formula; symmetry; system; lab value; functional; remark; result
ZrTaN; P3m1, no. 156; -; -; DFT-r2SCAN; -; "shear modulus 123 GPa; Young's modulus 314 GPa"
Sc2NbAlC; P4/mmm; -; -; DFT (LDA); -; formation energy -0.50 eV per atom
Ca₂ScWO₆; P2₁/c, no. 14; -; -; r²SCAN+U; -; "electric field gradient V_zz at Ca -2.53 ×10²¹ V/m²; asymmetry parameter η of the Ca EFG tensor 0.28; modulus of the calcium nuclear quadrupole coupling e²Qq/h 2.50 MHz; highest zero-field quadrupole resonance frequency of the Ca nuclei 0.531 MHz; electric field gradient V_zz at Sc 2.92 ×10²¹ V/m²; asymmetry parameter η of the Sc EFG tensor 0.27"
MgGaAl6; Amm2; -; -; DFT-r2SCAN; -; "unscreened Drude plasma frequency ħω_p 9.89 eV; lowest of the three principal unscreened plasma energies 9.65 eV; lowest bulk plasmon energy 15.06 eV; Q_LSP (−ε′/ε″) at 633 nm 1.5; solar energy absorption of an opaque layer 11 %; visible transmittance T_vis at a film thickness of 10 nm 7 %"
YSH; P6₃/mmc, no. 194; ε_biax = +2% in the (11-20) plane; -; DFT (LDA); -; lowest zone-center optical phonon frequency (negative if imaginary) 125.2 cm-1
Rh₂PdSi₂; P4/mbm, no. 127; -; -; DFT-r2SCAN; -; "electric field gradient V_zz at Rh 1.68 ×10²¹ V/m²; asymmetry parameter η of the Rh EFG tensor 0.08; electric field gradient V_zz at Pd -6.18 ×10²¹ V/m²; asymmetry parameter η of the Pd EFG tensor 0.00; modulus of the palladium nuclear quadrupole coupling e²Qq/h 98.6 MHz; highest zero-field quadrupole resonance frequency of the Pd nuclei 29.6 MHz"
TiFe₆Ga; P4/mmm, no. 123; -; -; DFT-r2SCAN; -; "modulus of the gallium nuclear quadrupole coupling e²Qq/h 0.452 MHz; highest zero-field quadrupole resonance frequency of the Ga nuclei 0.226 MHz"
SrHfPt₂; P4/mmm, no. 123; -; -; DFT-r2SCAN; -; "mean Bader charge on strontium atoms 1.31 e; mean Bader charge on hafnium atoms 1.90 e; mean Bader charge on platinum atoms -1.60 e"
Ba₂Pd₃Al₉; C2/c, no. 15; -; -; DFT-r2SCAN; -; bulk resistivity times mean free path along the axis where the product is largest 68.9 ×10⁻¹⁶ Ω m²
Fe3Co3PdNi5; Pmm2; -; -; SOGGA; doubtful: it includes the strain energy of another functional's geometry; formation energy -0.03 eV per atom
Al2TiBr8; Pnnm; -; -; DFT-HSE06; -; max. abs. magnetic moment per Ti atom (within atomic spheres) 1.62 μ_B
Cu₃TaSe₄; I-42m, no. 121; -; -; DFT-r2SCAN; -; r2SCAN electronic dielectric constant 12.53
YNiGa; P-62m, no. 189; -; -; DFT-r2SCAN; -; "4p orbital population per Ga atom (occupied states) 2.4; band center ε_4p − E_F of occupied Ga states -2.59 eV"
Al; -; -; bulk modulus 70 GPa (approximate); PET-OMat, Reuss's bound at 300 K, on a structure that the potential relaxed and DFT didn't; -; bulk modulus B 65 GPa
SrAg2GaS4; I-42m; -; -; DFT-HSE06; -; N(E) within ~0.2 eV of E_F 0.313 states/eV per atom
Cs2Te5; Cmcm; -; -; r²SCAN+rVV10; -; "E_hull 0.0 meV atom⁻¹; cohesive energy of the solid 2.70 eV per atom; crystal density 5.14 g/cm^3; formation enthalpy with spin-orbit coupling -0.684 eV per atom"
WS₂ monolayer supported on Sc(10-10); -; -; -; r²SCAN+rVV10; -; "unrelaxed work of separation W_sep 1.80 J m-2; equilibrium interlayer distance d_eq 1.88 Å; contact work function 3.70 eV; vacuum level (VL) shift due to the added sheet 0.847 eV"
Y₄Ga₂O₉; P2₁/c, no. 14; Vac_{Y} defect, on the 4e position, fractional coordinates 0.41, 0.63, 0.06; -; DFT-HSE06; further charges may be stable; "(+/3+) level relative to the valence band maximum 0.74 eV; (+/3+) level's depth below the conduction band minimum 4.60 eV; (0/+) level relative to the valence band maximum 1.39 eV; (0/+) level's depth below the conduction band minimum 3.95 eV; (−/0) level relative to the valence band maximum 1.48 eV; (−/0) level's depth below the conduction band minimum 3.86 eV"
C₄H₆Cl₁₀Ge₄; P-1, no. 2; uniaxially strained by +0.5% along [010]; -; HSE06+D3; -; "theoretical minimum direct band gap 5.397 eV; energy relative to the unstrained structure -0.006 meV atom⁻¹; longitudinal stress in uniaxial tension (+) or compression (−) -0.005 GPa"
NaPbGaF₆; P312, no. 149; -; -; DFT-r2SCAN; -; "electric field gradient V_zz at Na 0.76 ×10²¹ V/m²; asymmetry parameter η of the Na EFG tensor 0.00; modulus of the sodium nuclear quadrupole coupling e²Qq/h 1.91 MHz; highest zero-field quadrupole resonance frequency of the Na nuclei 0.954 MHz; electric field gradient V_zz at Pb -2.74 ×10²¹ V/m²; asymmetry parameter η of the Pb EFG tensor 0.00"
Mg₂Al₂Se₄S; P-3m1, no. 164; -; -; r²SCAN+rVV10; -; "Mg RMS displacement per axis at 0 K 0.061 Å; Al RMS displacement per axis at 0 K 0.053 Å; Se RMS displacement per axis at 0 K 0.044 Å; S RMS displacement per axis at 0 K 0.053 Å"
Ti5Zn; Cmmm; -; -; DFT-r2SCAN; -; "mean Bader charge on titanium atoms 0.40 e; mean Bader charge on zinc atoms -1.61 e"
N; P42/mnm; -; -; r²SCAN+D3(BJ); doubtful: two programs disagree under rVV10; cell volume per atom 21.1 A^3/atom
TiAl; Pmma, no. 51; -; -; DFT-r2SCAN; -; "reflectivity at 450 nm 50 %; reflectivity at 550 nm 51 %; reflectivity at 633 nm 51 %; reflectivity at 650 nm 51 %"
BaCuTe₂; P4/nmm, no. 129; -; -; r²SCAN+rVV10; -; "C11 61.8 GPa; C12 47.8 GPa; C13 20.5 GPa; C33 70.9 GPa; C44 14.2 GPa; C66 24.5 GPa"
ZrSe₂/PtSe₂ heterobilayer; -; -; -; r²SCAN+rVV10 with HSE06 band edges; -; ΔE_c (ZrSe₂ relative to PtSe₂) -0.755 eV
Mg₅In₂Ga₅; C2/m, no. 12; -; -; DFT-r2SCAN; -; bulk resistivity times mean free path along the axis where the product is largest 13.7 ×10⁻¹⁶ Ω m²
LaPtGa2; Cmcm; -; -; DFT-r2SCAN; -; "distance between the nearest platinum and gallium atoms 2.49 Å; distance between the nearest lanthanum and platinum atoms 3.31 Å"
Cd2Ge2AsP3; C2; Sn on As's site; -; the study of a defect in HSE06 (with r²SCAN's lattice and size correction); -; "depth of the defect donor level from the conduction band edge (HSE06 hybrid functional) 1.24 eV; HSE06 defect acceptor level above the VBM 0.72 eV; deepest defect level from the nearest band edge (HSE06) 0.61 eV"
CaF2; Fm-3m; +1% uniaxial strain along [111], other dimensions held; -; mBJ; -; hole conductivity effective mass (directional harmonic mean) 2.432 m_e
Rb2NaMnH6; P-3m1; neutral Mn vacancy, 60-atom cell; -; TASK; doubtful: differences from other cells or methods may come from unequal k-meshes, smearings or other settings; maximum local spin moment 3.402 μ_B
In6WO12; R-3; holes; -; HSE06 + SOC; The holes are so heavy that they may hop rather than move in bands, which the calculation assumes; "maximum power factor divided by relaxation time at 300 K 11 ×10¹⁰ W/(m K² s); maximum power factor divided by relaxation time at 600 K 14 ×10¹⁰ W/(m K² s); maximum power factor divided by relaxation time at 900 K 16 ×10¹⁰ W/(m K² s)"